Calculated properties

mBEEF gives monoclinic Hf<sub>2</sub>ZrSe<sub>4</sub>S<sub>2</sub> in Cm, monoclinic a harmonic mean of the directional hole effective masses of 0.697 m_e and a Hf<sub>2</sub>ZrS<sub>6</sub>–Hf<sub>2</sub>ZrSe<sub>6</sub> mixing energy (Cm endmembers as reference) of 2.928 meV/atom.
BEEF-vdW gives tetragonal YPd<sub>5</sub>Te in P4/mmm, tetragonal a formation energy per atom of -0.62 eV per atom.
r2SCAN with spin–orbit coupling predicts that monoclinic ZnMnO<sub>3</sub> in C2/m, monoclinic has a magnetic anisotropy energy density of 0.081 MJ/m³ and an anisotropy energy E<sub>ani</sub> of 0.026 meV per magnetic atom.
r²SCAN predicts that monoclinic Mg<sub>8</sub>YAg<sub>4</sub> in C2/m, monoclinic has a DOS near E<sub>F</sub> (about ±0.4 eV) of 0.465 states/eV per atom.
r2SCAN+rVV10 predicts that monoclinic K<sub>2</sub>Bi<sub>8</sub>S<sub>13</sub> in C2/m, monoclinic has a calculated E<sub>g</sub>^dir of 1.52 eV and a calculated band gap with SOC of 0.81 eV.
r2SCAN+U gives monoclinic CuZnMoO<sub>5</sub> in C2/m, monoclinic a max. atomic moment of 0.70 μ_B, a magnetization of 0.00 T and a magnetic energy difference ΔE = E<sub>other</sub> − E<sub>FM</sub> (lowest-energy other order) of -8 meV per magnetic atom.
r²SCAN predicts that tetragonal Mg<sub>5</sub>Ga<sub>4</sub>Al in P4/mmm, tetragonal (remark: metallic, and in good metals electrons carry most of the heat) has a B/G of 1.85, a longitudinal wave velocity of 5.03 km/s, a shear sound velocity of 2.82 km/s, an average elastic wave velocity v<sub>m</sub> of 3.14 km/s, a θ<sub>D</sub> of 353 K and a minimum lattice thermal conductivity κ<sub>min</sub> of 0.85 W/mK.
r2SCAN+rVV10 predicts that monoclinic RbGeVSe<sub>3</sub> in P2<sub>1</sub>/m, monoclinic has an avg. Bader charge (Rb) of 0.81 e, an avg. Bader charge (Ge) of 0.57 e, an avg. Bader charge (V) of 1.38 e and an avg. Bader charge (Se) of -0.92 e.
vdW-DF2 gives orthorhombic TaNbAs<sub>2</sub> in Imm2, orthorhombic (biaxial ε<sub>∥</sub> = +1.2%, (001) plane) (remark: without LO-TO splitting) a highest optical phonon frequency at Γ of 229 cm-1.
r2SCAN+rVV10 predicts that monoclinic Cs<sub>2</sub>PO<sub>4</sub> in P2<sub>1</sub>/m, monoclinic has a formation energy per atom of -2.17 eV per atom.
r²SCAN predicts that hexagonal K<sub>2</sub>NaBi in P6<sub>3</sub>/mmc, hexagonal (biaxial ε<sub>∥</sub> = -3%, (0001) plane) has a lowest zone-center optical phonon frequency (negative if imaginary) of 32.86 cm-1.
r²SCAN predicts that orthorhombic Ni<sub>4</sub>GaB in Immm, orthorhombic has a mean atomic volume of 10.2 A^3/atom.
r2SCAN+rVV10 gives monoclinic Bi<sub>3</sub>PS<sub>2</sub> in C2/c, monoclinic a magnetic moment of 0.00 μ_B/atom.
r²SCAN predicts that tetragonal La<sub>6</sub>PdCu in I4/mmm, tetragonal has a shear modulus of 17.3 GPa, a Young's modulus (Y) of 45.0 GPa, a Poisson's coefficient ν of 0.30, a ρ<sub>calc</sub> of 6.67 g/cm3, a B of 37.2 GPa and a universal anisotropy factor A<sub>U</sub> of 0.28.
M11 gives Yb6O6SeS2 in P-31m a 50th-percentile optical transition energy of 13.43 eV.
r²SCAN gives WMoGe4 in P4/mmm a real part ε<sub>1</sub> of the complex permittivity for 633 nm light of 34 and an imaginary relative permittivity (2nk) at 633 nm of 32.
r²SCAN predicts that orthorhombic Ca<sub>3</sub>IrN<sub>3</sub> in Cmcm, orthorhombic has a N(E<sub>F</sub>) with SOC of 0.37 per eV per atom and an atomisation energy per atom including spin-orbit effects of 4.69 eV per atom.
r2SCAN+U gives Gd7Cu16UO32 in P2 a formation energy per atom of -1.93 eV per atom.
r²SCAN gives cubic NaAg<sub>3</sub>HfTe<sub>4</sub> in P-43m, cubic a harmonic mean of the directional hole effective masses of 0.510 m_e.
r²SCAN gives rhombohedral CuRhS<sub>2</sub> in R-3m, rhombohedral a valence-band separation E<sub>v1</sub> − E<sub>v2</sub> of 0.00 eV.
r²SCAN predicts that Eu2(C2O4)(HPO3)2·4H2O in P-1 has a dE_g/dP of 46.5 meV/GPa, a calculated dE_g/d ln V of -1.64 eV, a calculated hydrostatic deformation potential of the lowest direct gap (dE/d ln V) of -1.64 eV, a logarithmic volume derivative of the magnetic moment of 0.09 and a B of 35.2 GPa.
r2SCAN+rVV10 gives trigonal SiO<sub>2</sub>(10-11) deposited on rhombohedral GeTe(11-20), lattice match 2 a shortest interfacial contact distance of 1.80 angstrom.
r²SCAN gives orthorhombic lithium metasilicate in Cmc2<sub>1</sub>, orthorhombic a ρ<sub>calc</sub> of 2.55 g/cm3, a decomposition energy (negative if stable) of -42 meV/atom and a cohesion energy of 5.46 eV per atom. Experiment gives Li2SiO3 (Cmc21) a density of 2.478 g/cm³ (orthorhombic).
r²SCAN gives La2CuZnAs2O2 in P-4m2 (at 600 K) a 100 × F<sub>cubic</sub>/F<sub>harmonic</sub> at classical thermal displacements of 25, a percentage share of four-phonon interactions in the scattering of heat-conducting phonons of 19 and a percent of lattice heat conduction due to interband phonon tunneling of 6.